Computed values

Q: What does r2SCAN give for thortveitite-type In₂Si₂O₇ (temperature: 500)?
A: The lattice contribution to the thermal conductivity at 500 K, maximized over direction (Boltzmann equation, r2SCAN functional) is 5.97 W m⁻¹ K⁻¹, the mean κ_lat at 500 K with no phonon–isotope scattering (r2SCAN phonon BTE) is 5.30 W m⁻¹ K⁻¹, the proportion of heat-carrying phonon scattering due to four-phonon interactions in an r2SCAN BTE calculation at 500 K is 16.2 %, the thermal-conductivity-weighted median phonon mean free path at 500 K from r2SCAN BTE calculations is 28.0 nm, the phononic thermal conductivity κph parallel to the crystallographic a axis at 500 K from the BTE at the r2SCAN level is 5.29 W m⁻¹ K⁻¹ and the b-axis κl at T = 500 K obtained by solving the BTE with the r²SCAN functional is 4.63 W m⁻¹ K⁻¹.